First-principles data

Within r2SCAN meta-GGA, CoBiSb (Pmn21) is found to have an interband ε2 (0.5 eV) of 12, an interband ε2 (0.75 eV) of 15, an interband ε2 (1 eV) of 21, an interband ε2 (1.25 eV) of 24, an interband ε2 (1.5 eV) of 25 and an interband ε2 (2 eV) of 29.
Tm3Sb (P42/n) was studied in r2SCAN+rVV10, where its states at the Fermi level equals 0.78 per eV per atom.
IrPtB (P21/m) was studied in r2SCAN meta-GGA, where its mean Bader basin volume (Ir) equals 16.2 Å³, its mean Bader basin volume (Pt) equals 16.4 Å³ and its mean Bader basin volume (B) equals 5.7 Å³.
LiCr(CO3)(SO4) (P21) was studied in HSE06 hybrid DFT, where its calculated band gap equals 4.83 eV.
Within r2SCAN meta-GGA, Sr3Ga3Ge2SbO14 (P321) (at T = 300 K) is found to have a frequency below which heat is carried (50%) of 53 cm-1 and a frequency below which heat is carried (90%) of 240 cm-1.
An iron-for-tin substitution in Cu6SnWSe8 (F-43m) (optimal growth conditions for forming the defect) was studied in r2SCAN with HSE06 band edges (remark: further charges may be stable), where its formation energy with Fermi level in mid gap equals 0.27 eV.
Within r2SCAN meta-GGA, ZnSiTeO6 (P-31c) is found to have a highest phonon frequency of 824 cm-1, a mean phonon frequency of 450 cm-1, a Debye temperature of the mean phonon frequency of 864 K, a widest phonon gap of 30 cm-1, a zero point energy of 83.8 meV/atom and an isochoric specific heat at 298 K of 0.475 J/(g K).
Li7N2H (R-3m) was studied in HSE06 hybrid DFT, where its calculated band gap equals 1.66 eV.
Within r2SCAN+rVV10 with HSE06 band edges, a vacant hydrogen site in Mg(NH3)2Cl2 (C2/m) (8j, frac. coords. 0.19 0.4 0.86) (remark: The perfect crystal gains by a distortion that a defect or a carrier set off in another calculation, so it is probably unstable at 0 K, and these numbers are for the undistorted form) is found to have a zero phonon line (hole capture at charge -1) of 3.26 eV, a relaxation energy (hole capture at charge -1) of 1.16 eV, a mean phonon energy (hole capture at charge -1) of 105 meV, a classical barrier to nonradiative capture (hole capture at charge -1) of 0.96 eV, an emission peak if radiative (hole capture at charge -1) of 2.11 eV and an emission width at 300 K (hole capture at charge -1) of 0.83 eV.
CaAuGaAl (Cmc21) was studied in r2SCAN meta-GGA, where its colour CIELAB (L*) equals 79, its colour CIELAB (a*) equals 2, its colour CIELAB (b*) equals -2 and its colour CIELAB (C*) equals 3.
Within r2SCAN+rVV10, K2PuCl5 (Pnma) is found to have a bulk over shear modulus of 1.78, a longitudinal sound speed of 3.30 km/s, a transverse sound speed of 1.87 km/s, a mean sound speed of 2.08 km/s, a Debye temperature of 207 K and a minimum lattice thermal conductivity of 0.44 W/(m K).
Within r2SCAN meta-GGA, Y4RhSb (P21/m) is found to have an electrons per atom (filled shells, Sb 5p) of 3.9 and a band centre from the Fermi level (filled shells, Sb 5p) of -2.97 eV.
the cubic strontium fluoride (110)/orthorhombic lanthanum yttrium oxide (100) interface was studied in r2SCAN+rVV10 with HSE06 band edges, where its valence offset (film less substrate) equals -4.28 eV and its conduction offset (film less substrate) equals -1.57 eV.
InB3SbAs3 (Pm) was studied in DFT-LDA, where its density of states within about 0.2 eV of the Fermi level equals 0.044 states/eV per atom.
the LaFe2Ge2 (001) surface (I4/mmm) (outermost layer Ge, subsurface 2 Fe) was studied in r2SCAN meta-GGA, where its work function equals 4.58 eV.
Within HSE06 hybrid DFT, NaBiSe2 (R-3m) is found to have a calculated least direct gap of 1.83 eV.